BiInS₃ in Cmc2₁ by DFT-LDA => cell volume (20 atoms) 509.9 Å³
Ba₄Li₃AgCu₄As₈ in I4̄2m by r2SCAN meta-GGA => cell volume (40 atoms) 841.9 Å³, volume per atom 21.05 Å³
YTaGe in P4/nmm by HISS+SOC => cell volume (6 atoms) 125.8 Å³, volume per atom 20.96 Å³
Y₂InGaO₆ in P3̄m1 by MACE-MPA-0 (machine-learned potential) => cell volume (10 atoms) 145.1 Å³, volume per atom 14.51 Å³
KTl₃Ce₂Se₆ in C2/m by r²SCAN+rVV10 => cell volume 733.7 Å³, number of formula units Z 2
Zn₄HfSn₃O₁₂ in P1̄ by r2SCAN meta-GGA => cell volume (20 atoms) 222.0 Å³, volume per atom 11.10 Å³
Cu₂PbGeCl₆ in R3̄ by MACE-MPA-0 (machine-learned potential) => cell volume (hexagonal axes) 818.2 Å³, number of atoms in the cell 30
NiAuTe in I4/mmm by r²SCAN+rVV10 => cell volume 227.9 Å³, number of formula units Z 4
Fr₄Au₄Se₃S in Imm2 by r2SCAN meta-GGA => cell volume 911.5 Å³, number of formula units Z 2
AgCuHgGeS4 in I-4 by DFT (PBEsol) => cell volume 333.9 Å³, number of atoms in the cell 16, volume per atom 20.87 Å³
HfTiGa₂ in P4/mmm by r2SCAN meta-GGA => cell volume 67.18 Å³, number of formula units Z 1
Cs2HfCl4Br2 in C2/m by DFT (PBEsol) => cell volume (Z = 2) 571.7 Å³
ZnAl₂SnN₄ in I4̄ by r2SCAN meta-GGA => cell volume 189.0 Å³, number of atoms in the cell 16
Cu₄Si₂S₄TeSe in Cm by PBEsol+D3 => cell volume (24 atoms) 447.7 Å³
Ba₄NiSbO₈ in Cmmm by r²SCAN+U => cell volume 436.5 Å³, number of atoms in the cell 28
Ti4IrPd3 in P4/mmm by r2SCAN meta-GGA => cell volume (Z = 1) 122.7 Å³